Crystal & Space group & System & experiment & Functional & Remark & Result \\
\hline
Na3Sr2F7 & I4/mmm & - & - & r2SCAN & - & band gap Eg neglecting spin-orbit coupling (r2SCAN) 4.85 eV \\
Mn₆GeSi & Amm2, no. 38 & - & - & r2SCAN & - & shortest Mn–Mn distance 2.61 Å; nearest-neighbour Mn–Si distance 2.61 Å; nearest-neighbour Mn–Ge distance 2.63 Å \\
Ba₂CeFe₂O₆ & R3̄m, no. 166 & - & - & r2SCAN+U & - & valence-band hole effective mass within the ab plane 7.3 m_0; c-axis hole effective mass 2.2 m_0 \\
LaCu2Sb2 & Cmcm & - & - & r2SCAN & - & formation energy per atom -0.61 eV atom⁻¹ \\
Cd(C₂H₆OS)₂(SCN)₂ & P1̄, no. 2 & - & - & r2SCAN+rVV10 & - & vibrational free energy at 50 K 184 meV/atom; vibrational free energy at 100 K 182 meV/atom; vibrational free energy at 200 K 172 meV/atom; vibrational free energy at 298 K 158 meV/atom; vibrational free energy at 600 K 89 meV/atom; vibrational free energy at 1000 K -42 meV/atom \\
In₂SnP & P6₃/mmc, no. 194 & - & - & MACE-MPA-0 (machine-learned potential) & - & formation energy per atom 0.01 eV atom⁻¹ \\
HoPdTl & P-62m & - & - & r2SCAN & - & ħω_p (intraband, unscreened) 3.66 eV; minimum principal-axis bare plasma energy ħω_p,min 2.81 eV; first (lowest) plasmon energy 11.52 eV; solar-weighted absorptance of an optically thick sample 44 %; visible light transmittance of a 10 nm film 24 %; width of the hyperbolic frequency range 0.00 eV \\
LuSc₂InN & P4/mmm, no. 123 & - & - & PET-MAD-S 1.6 (machine-learned potential) & - & lowest q = 0 optical phonon frequency ν_opt (minus sign if imaginary) 113.5 cm^-1 \\
YMn6Ge6 & Immm & - & - & r2SCAN & - & Y 4d partial density of states at the Fermi level per eV per Y atom 0.34; Mn 3d partial density of states at the Fermi level per eV per Mn atom 0.57; Ge 4s partial density of states at the Fermi level per eV per Ge atom 0.011; Ge 4p partial density of states at the Fermi level per eV per Ge atom 0.13 \\
Y₂NiIrGa₄ & Amm2, no. 38 & - & - & r2SCAN & - & real part ε1 of the complex permittivity for 633 nm light 2.2; imaginary part of the dielectric function at 633 nm 21 \\
beta-GeS2 & P21/c & interstitial S & - & HSE06 & further charges may be stable & transition level ε(2+/0) measured from the VBM 0.54 eV; transition level ε(2+/0) measured down from the CBM 2.93 eV; transition level ε(0/2−) measured from the VBM 3.45 eV; transition level ε(0/2−) measured down from the CBM 0.02 eV \\
SrMg₂P₂ (112̄0) surface & P3̄m1, no. 164 & 8.6 Å film & - & mBEEF & - & surface electron affinity 2.48 eV \\
AgAsSe₂ & P1̄, no. 2 & no spin & AgAsSe2 (rocksalt (B1), Fm-3m): band gap 0.9 eV & r2SCANh & - & calculated minimum direct band gap 0.85 eV; calculated density 6.24 g/cm^3 \\
Sr₂Cu₂TeSF₂ & P4mm, no. 99 & - & - & r2SCAN & - & average net Bader charge per Sr atom 1.61 e; average net Bader charge per Cu atom 0.32 e; average net Bader charge per Te atom -0.98 e; average net Bader charge per S atom -1.16 e; average net Bader charge per F atom -0.87 e \\
Rb₂Cu₃InF₁₂ & C2/m, no. 12 & - & - & r2SCAN & - & mean Bader basin volume V_Bader of Rb 29.5 Å^3; mean Bader basin volume V_Bader of Cu 8.0 Å^3; mean Bader basin volume V_Bader of In 11.4 Å^3; mean Bader basin volume V_Bader of F 14.9 Å^3 \\
amorphous Hf₁₄.₂Al₁₁.₅Ta₈.₁O₆₆.₁ & - & - & - & r2SCAN+rVV10 & a learned potential made the glass & mass density (ρ) 7.344 g/cm^3; Young's modulus 135.367 GPa; mean cation coordination number 5.646; avg. bond length 1.990 Å; formation energy per atom (E_form) -3.379 eV atom⁻¹ \\
K₂Ca₃Si₃O₁₀ & C2/c, no. 15 & at 300 K & - & r2SCAN & - & a-axis lattice thermal conductivity of a single 100 nm grain 1.7 W/m-K; single-grain lattice thermal conductivity κl (b axis, 100 nm grain) 1.2 W/m-K; phonon thermal conductivity in the c direction inside one 100 nm grain 1.4 W/m-K \\
Bi₂Te₂O₅(TeO₃)₂ & P2₁/c, no. 14 & Bi self-interstitial (Biᵢ) & - & DD-RSH-CAM & - & transition level ε(5+/4+) measured from the VBM 1.03 eV; transition level ε(5+/4+) measured down from the CBM 3.80 eV; transition level ε(4+/3+) measured from the VBM 1.55 eV; transition level ε(4+/3+) measured down from the CBM 3.28 eV; transition level ε(3+/1−) measured from the VBM 2.88 eV; transition level ε(3+/1−) measured down from the CBM 1.95 eV \\
HfZr₂PtS₈ & C2/m, no. 12 & - & - & MVS & doubtful & conduction-band effective mass 0.48 m_0 \\
antimony(III) oxyfluoride (SbOF) & Pbca, no. 61 & - & - & HSE06 & - & calculated minimum direct band gap 4.37 eV; calculated energy gap including spin-orbit interaction 4.34 eV; calculated lowest direct bandgap including spin-orbit interaction 4.34 eV \\
Sr₂AuZn₄Sn₃ & P4̄m2, no. 115 & - & - & r2SCAN & - & average net Bader charge per Sr atom 1.40 e; average net Bader charge per Au atom -0.98 e; average net Bader charge per Zn atom -0.03 e; average net Bader charge per Sn atom -0.56 e \\
double perovskite Sr₂HoRuO₆ & - & - & - & r2SCAN & - & ω_max 767 cm^-1; phonon band center 304 cm^-1; Debye temperature from the mean phonon frequency 583 K; maximum phonon gap 107 cm^-1; zero-point energy 56.5 meV/atom; specific isochoric heat capacity cv at T = 298 K 0.378 J/g·K \\
amorphous Al₂₂.₆Si₇.₉Ge₃.₈Y₃.₄O₆₂.₃ & - & - & - & r2SCAN & a learned potential made the glass & total dielectric constant (electronic + ionic) 7.805 \\
IrF5 & C2/c & - & - & r2SCAN+rVV10 & - & ΔE_hull 36 meV/atom; cohesive energy of the solid 3.59 eV atom⁻¹; calculated density 6.32 g/cm^3; energy of formation including the spin-orbit interaction -1.623 eV atom⁻¹ \\